DFT results

antifluorite Rb2Se (Fm-3m) by PBEsol -> lowest zone-centre optic mode frequency (negative when imaginary) 77.87 cm-1, average linear CTE at 300 K 28.29 ppm/K, thermodynamic Grüneisen parameter γ_th at 300 K 1.348, C_P(T = 300 K) 76.47 J/(mol K), entropy at 298.15 K 155.91 J/(mol K); vs observed: heat capacity = 74.7 J/(mol K) (298.15 K)